formula & space group & case & theory & free-carrier plasma frequency ω$_{p}$ [eV] \\
\hline
Sn$_{3}$Ti$_{5}$O & P6$_{3}$/mcm & wavelength: 633, thickness: 10 & PBEsol, from the optical spectrum & 2.42 \\
Sn$_{7}$Ni$_{2}$Ca$_{3}$ & Cmmm & wavelength: 2000, thickness: 10 & r²SCAN+rVV10, from the optical spectrum & 4.46 \\